Simulation summary

rhombohedral CoSnF6 [R-3] by r2SCAN+U => cell volume V (hexagonal axes) 321.4 Å³, number of formula units Z 3
Hf3MoSi4 [Pm] by MACE-MPA-0 (machine-learned potential) => cell volume V (Z = 1) 130.7 Å³
trigonal InSb5Te9 [P3m1] by BEEF-vdW => cell volume V 521.1 Å³, number of atoms in the cell 15
tetragonal TiCd [P4/nmm] by MACE-MPA-0 (machine-learned potential) => cell volume V (4 atoms) 76.98 Å³
monoclinic HfTaGe4 [C2/m] by DFT (r2SCAN) => cell volume V (Z = 2) 204.1 Å³
Hf2GaN [P63/mmc] by HISS => cell volume V (Z = 2) 122.3 Å³
rhombohedral InB3O6 [R3] by DFT (r2SCAN) => cell volume V (hexagonal axes, Z = 3) 250.2 Å³, volume per atom 8.340 Å³
tetragonal CsPbIBr2 [P4/mmm] by MACE-MPA-0 (machine-learned potential) => cell volume V (Z = 1) 232.2 Å³
orthorhombic Cu5Au [Cmmm] by r2SCAN+rVV10 => cell volume V (Z = 2) 148.1 Å³
hexagonal Mn3C [P6_322] by DFT (r2SCAN) => cell volume V 93.92 Å³, number of atoms in the cell 8
orthorhombic SiSe [Cmc2_1] by r2SCAN+D4 => cell volume V 196.6 Å³, number of formula units Z 4, volume per atom 24.58 Å³
hexagonal ZrBeSi [P6_3/mmc] by DFT (r2SCAN) => cell volume V 87.18 Å³, number of formula units Z 2
HfGe [Cmcm] by DFT (PBEsol) => cell volume V 142.1 Å³, number of formula units Z 4
trigonal Mo3S2Te4 [P3m1] by DFT-LDA => cell volume V (Z = 1) 198.4 Å³
tetragonal YMn2GeSi [I4mm] by DFT (PBEsol) => cell volume V 155.9 Å³, number of atoms in the cell 10, volume per atom 15.59 Å³
monoclinic Sr2As2O2Te3 [C2/m] by DFT (r2SCAN) => cell volume V (18 atoms) 463.2 Å³, volume per atom 25.73 Å³